SrMg$_{3}$TiN$_{4}$ in #88, Ti$_{\mathrm{Mg}}$, at (0.02, 0.41, 0.06), Wyckoff 16f, defect E$_{form}$ minimized over allowed chemical potentials
functional: r²SCAN with HSE06 band edges
remark: further charges may be stable
ΔH$_{f}$ (E$_{F}$ = E$_{VBM}$ + E$_{g}$/2): -0.27 eV

Mg$_{3}$Pd$_{4}$In in #139
functional: r2SCAN
colour parameter L*: 82
color coordinate a*: 3
b* value: 16
CIELAB chroma C*: 17

Cs$_{2}$ThBrCl$_{5}$ in #107
functional: r²SCAN+rVV10
density of states effective mass for electrons: 20 m₀
effective density of states for electrons at T = 300 K: 2.2e+21 cm⁻³
energy of the next conduction band above the lowest one: 0.21 eV
effective mass of a hole (m*$_{h}$): 2.3 m₀
m*$_{DOS}$,h: 4.5 m₀
VB effective density of states at 300 K: 2.4e+20 cm⁻³

SrAg4Al9 in I4/mcm
functional: r2SCAN
Ag 4d electron count per atom (filled states): 9.7
barycentre of the filled part of the Ag 4d band referenced to the Fermi energy: -6.30 eV
Al 3p electron count per atom (filled states): 2.4
barycentre of the filled part of the Al 3p band referenced to the Fermi energy: -4.26 eV